First-principles data

Formula & Symmetry & Case & Theory & Remark & Result \\
\hline
ZnMnAl$_{4}$Se$_{8}$ & #81 & temp. 300 K & r2SCAN+rVV10 & - & lattice thermal conductivity κ$_{L}$ of an individual 100 nm crystallite along the a axis 3.4 W/m-K; grain-interior phonon thermal conductivity parallel to b at 100 nm grain size 3.4 W/m-K; phonon thermal conductivity in the c direction inside one 100 nm grain 3.7 W/m-K \\
ZrNiSi & #62 & hole carriers & r2SCAN + SOC & The undoped crystal's own electrons and holes change the coefficient by 10 μV/K or more up to 10²¹ per cm³ at 300 K, up to 10²¹ at 600 K and up to 10²¹ at 900 K, and the second set's often at heavier doping and lower temperature too. Those values, of which some even have their sign reversed, hang on the overlap, and on giving electrons and holes the same relaxation time. HSE06 gives these bands no gap & (S²σ/τ)_max at T = 300 K 2.9 ×10¹⁰ W/(m K² s); (S²σ/τ)_max at T = 600 K 0.82 ×10¹⁰ W/(m K² s) \\
Nb$_{2}$AlC & #166 & (0001) plane strained biaxially by -1.5% & rMS-RPBEl & - & mean density of states in a window of roughly ±0.2 eV centred on E$_{F}$ 0.612 states/eV per atom; average electron speed at the Fermi level 3.900 10⁵ m/s \\
HgO & #160 & - & PET-OMAD-S (machine-learned potential) & - & softest optical mode frequency at q = 0 (negative if unstable) 23.81 cm⁻¹ \\
Bi$_{2}$Al$_{2}$Te$_{5}$ & #164 & - & vdW-DF-cx & - & exfoliation energy per unit area 22.7 meV/Å² \\
NaPrO$_{2}$ & #141 & Va$_\text{O}$ & r2SCAN with HSE06 band edges & further charges may be stable & zero-phonon line (ZPL) for electron capture at q = +2 2.38 eV; reorganisation energy λ for electron capture by a centre of charge +2 0.86 eV; average phonon energy for electron capture in charge state +2 45 meV; lower limit on the Huang–Rhys factor for electron capture by a center of charge +2 19.2; classical ΔE$_{b}$ for nonradiative electron capture at charge +2 0.68 eV; luminescence peak if a centre of charge +2 captures an electron radiatively 1.52 eV \\
CaY$_{2}$Ge$_{4}$O$_{12}$ & #67 & - & r2SCAN with independent particles and HSE06's gap, at long wavelengths & - & Δn(ω→0) in the IPA 0.018; static refractive index in the independent-particle approximation 1.77 \\
CaZrTeO6 & P-31c & - & r2SCAN meta-GGA & - & Fröhlich α (electrons) 3.12; conduction-band polaron binding energy 207 meV; average LO phonon energy 66 meV \\
UNI & #129 & - & HSE06 hybrid DFT & - & computed band gap 1.26 eV \\
SrMgPd5P2 & P4/mmm & - & r2SCAN meta-GGA & - & CIELAB lightness L* 81; a* value 2; colour coordinate b* 3; C* value in CIELAB color space 4 \\
perovskite CaHfS$_{3}$ & - & - & r2SCAN + SOC & - & thermopower S (undoped, T = 900 K) -216 uV/K \\
SbCl3 & Pnma & - & r2SCAN+rVV10 shifted to the HSE06 gap & - & threshold energy for direct absorption of 1 per micrometer 4.58 eV; computed E$_{onset}$ − E$_{g}$ 0.07 eV; threshold energy for direct absorption of 10 per micrometer 4.84 eV; absorption coefficient at 589 nm from direct transitions 0.00 per μm; ideal solar conversion efficiency of a 0.5 micron thick PV cell without phonon-assisted absorption 0.0 % \\